DFT results

Within r2SCAN with spin–orbit coupling, hole transport in Na₂ZnAlF₇ in Imma, No. 74 is found to have a Seebeck coefficient at 600 K (doping 1e+18 per cm³) of 745 μV/K, a Seebeck coefficient at 600 K (doping 1e+19 per cm³) of 546 μV/K, a Seebeck coefficient at 600 K (doping 1e+20 per cm³) of 349 μV/K and a Seebeck coefficient at 600 K (doping 1e+21 per cm³) of 155 μV/K.
Electron transport in Mg₂HfO₄ in Fd-3m, No. 227 was studied in HSE06 with spin–orbit coupling, where its Seebeck coefficient at 600 K (doping 1e+18 per cm³) equals -463 μV/K, its Seebeck coefficient at 600 K (doping 1e+19 per cm³) equals -268 μV/K and its Seebeck coefficient at 600 K (doping 1e+20 per cm³) equals -103 μV/K.
Within r2SCAN with spin–orbit coupling, hole transport in Mg₃Zr₂TiN₆ in C2/m, No. 12 (remark: The undoped crystal's own electrons and holes change the coefficient by 10 μV/K or more up to 10¹⁸ per cm³ at 900 K, and the second set's often at heavier doping and lower temperature too. Those values hang on the gap, and on giving electrons and holes the same relaxation time. r2SCAN usually makes a gap too narrow. HSE06 gives these bands a gap of 1.72 eV) is found to have a Seebeck coefficient at 600 K (doping 1e+18 per cm³) of 684 μV/K, a Seebeck coefficient at 600 K (doping 1e+19 per cm³) of 487 μV/K, a Seebeck coefficient at 600 K (doping 1e+20 per cm³) of 297 μV/K and a Seebeck coefficient at 600 K (doping 1e+21 per cm³) of 134 μV/K.
Within r2SCAN with spin–orbit coupling, electrons in BeAs2 in C2/c (remark: The undoped crystal's own electrons and holes change the coefficient by 10 μV/K or more up to 10¹⁸ per cm³ at 600 K and up to 10¹⁹ at 900 K, and the second set's often at heavier doping and lower temperature too. Those values hang on the gap, and on giving electrons and holes the same relaxation time. r2SCAN usually makes a gap too narrow. HSE06 gives these bands a gap of 0.92 eV) is found to have a Seebeck coefficient at 600 K (doping 1e+18 per cm³) of -547 μV/K, a Seebeck coefficient at 600 K (doping 1e+19 per cm³) of -420 μV/K, a Seebeck coefficient at 600 K (doping 1e+20 per cm³) of -230 μV/K and a Seebeck coefficient at 600 K (doping 1e+21 per cm³) of -85 μV/K.
Within r2SCAN with spin–orbit coupling, electron transport in sinhalite (MgAlBO₄) is found to have a Seebeck coefficient at 600 K (doping 1e+18 per cm³) of -486 μV/K, a Seebeck coefficient at 600 K (doping 1e+19 per cm³) of -291 μV/K and a Seebeck coefficient at 600 K (doping 1e+20 per cm³) of -119 μV/K.
Within r2SCAN with spin–orbit coupling, electrons in Zn2NI in Pnma is found to have a Seebeck coefficient at 600 K (doping 1e+18 per cm³) of -379 μV/K, a Seebeck coefficient at 600 K (doping 1e+19 per cm³) of -191 μV/K and a Seebeck coefficient at 600 K (doping 1e+20 per cm³) of -61 μV/K.
Hole transport in silver rhodanide in C2/c, No. 15 was studied in HSE06 with spin–orbit coupling, where its Seebeck coefficient at 600 K (doping 1e+18 per cm³) equals 653 μV/K, its Seebeck coefficient at 600 K (doping 1e+19 per cm³) equals 455 μV/K, its Seebeck coefficient at 600 K (doping 1e+20 per cm³) equals 260 μV/K and its Seebeck coefficient at 600 K (doping 1e+21 per cm³) equals 93 μV/K.
Within r2SCAN with spin–orbit coupling, electron transport in half-Heusler ScRhTe (remark: The undoped crystal's own electrons and holes change the coefficient by 10 μV/K or more up to 10¹⁹ per cm³ at 900 K, and the second set's often at heavier doping and lower temperature too. Those values hang on the gap, and on giving electrons and holes the same relaxation time. r2SCAN usually makes a gap too narrow. HSE06 gives these bands a gap of 0.91 eV) is found to have a Seebeck coefficient at 600 K (doping 1e+18 per cm³) of -684 μV/K, a Seebeck coefficient at 600 K (doping 1e+19 per cm³) of -494 μV/K, a Seebeck coefficient at 600 K (doping 1e+20 per cm³) of -298 μV/K and a Seebeck coefficient at 600 K (doping 1e+21 per cm³) of -129 μV/K.